First-principles data

NiAl₂ (P3̄m1) was studied in DFT-PBE, where its density of states within about 0.2 eV of the Fermi level equals 0.392 states/eV per atom and its mean Fermi velocity equals 6.235 10⁵ m/s. Within DFT-r2SCAN, LiBrO₄ (I4̄) is found to have a bulk modulus of 9 GPa.